Computed values

When CsTiO₆Cl in P312 is calculated with MACE-MPA-0 (machine-learned potential), the lowest Γ-point phonon frequency excluding acoustic modes (imaginary reported as negative) is -411.8 cm-1.
We ran optB88-vdW on LuH₂I in R-3m and found that its lowest Γ-point phonon frequency excluding acoustic modes (imaginary reported as negative) is 57.94 cm-1.
We ran HSE06 on YZrCu₂In₂ in P-6m2 and found that its lowest Γ-point phonon frequency excluding acoustic modes (imaginary reported as negative) is 80.19 cm-1.
We ran SevenNet-0 (machine-learned potential) on HfSc₃Ir₂ in Fmm2 and found that its lowest Γ-point phonon frequency excluding acoustic modes (imaginary reported as negative) is 56.42 cm-1.